First-principles data

| Compound | Space group | Method | Result |
|---|---|---|---|
| ScInN₂ | No. 166 | DFT (PBEsol) | volume of the conventional unit cell (hexagonal axes) 142.1 Å³; number of formula units Z 3; volume per atom 11.84 Å³ |
| Bi-I | - | DFT-LDA | cell volume V (hexagonal axes) 203.4 Å³; number of atoms in the cell 6 |
| bcc Hf | - | DFT (PBEsol) | unit-cell volume 42.54 Å³; number of atoms in the cell 2 |
| epsilon-Cu3Sn | Pmmn | HSE06 hybrid DFT | conventional cell volume (8 atoms) 115.3 Å³ |
| zinc-blende GaN | No. 216 | DFT-LDA | unit cell volume (8 atoms) 88.31 Å³ |
| NiCr₂GeO₆ | No. 146 | r²SCAN+U | volume of the unit cell (hexagonal axes) 290.4 Å³; number of atoms in the cell 30 |
| PbTiO2S | Pmm2 | DFT (PBEsol) | unit cell volume (5 atoms) 79.56 Å³; volume per atom 15.91 Å³ |
| Cu₄Bi₂O | No. 11 | r²SCAN+rVV10 | unit cell volume (Z = 6) 707.3 Å³; volume per atom 16.84 Å³ |
| Sr₄SiTeSe | No. 24 | r²SCAN+rVV10 | volume of the unit cell 898.0 Å³; number of atoms in the cell 28; volume per atom 32.07 Å³ |
| MgBe₃S₄ | No. 186 | HSE06 hybrid DFT | unit cell volume 260.0 Å³; number of atoms in the cell 16 |
| CdCl2 | R-3m | PBE+D3(BJ) | unit cell volume (hexagonal axes) 225.1 Å³; number of atoms in the cell 9 |
| Ti₂N | No. 59 | r2SCAN meta-GGA | cell volume (Z = 2) 74.84 Å³ |
| Ag₄TeSe₅ | No. 1 | r2SCAN meta-GGA | cell volume 256.4 Å³; number of formula units Z 1; volume per atom 25.64 Å³ |
| C14 Laves phase NbFe₂ | No. 194 | PET-OMat-S (machine-learned potential) | cell volume (12 atoms) 156.8 Å³ |
| A15 Nb₃Si | No. 223 | r2SCAN meta-GGA | unit cell volume 132.2 Å³; number of formula units Z 2 |
| AlReO₄ | No. 65 | r2SCAN meta-GGA | unit cell volume (24 atoms) 235.0 Å³; volume per atom 9.790 Å³ |